Simulation summary

PBEsol+D3(BJ) gives antifluorite dilithium telluride a volume of the conventional unit cell (12 atoms) of 253.9 Å³.
GFN1-xTB (tight binding) gives ordered AlP0.6As0.4 (C2, #5) a volume of the conventional unit cell of 428.5 Å³ and a number of atoms in the cell of 20.